DFT results

| Compound | Space group | Functional | Result |
|---|---|---|---|
| In3Pt2MgSr2 | Cm | r2SCAN | first-neighbor distance r(Mg–Pt) 2.75 Å; first-neighbor distance r(Pt–In) 2.77 Å; first-neighbor distance r(Sr–Pt) 3.06 Å |
| Zn2PdCa3 | Pnma | r2SCAN | first-neighbor distance r(Pd–Zn) 2.58 Å; first-neighbor distance r(Ca–Pd) 3.00 Å |
| SnSr2As2 | P4/mbm | r2SCAN+rVV10 | As–As nearest-neighbor distance 2.63 Å; first-neighbor distance r(Sn–As) 3.13 Å; first-neighbor distance r(Sr–As) 3.17 Å |
| Rb2AuBrF8 | Immm | r2SCAN | first-neighbor distance r(Br–F) 1.91 Å; first-neighbor distance r(Au–F) 1.93 Å; first-neighbor distance r(Rb–F) 2.79 Å |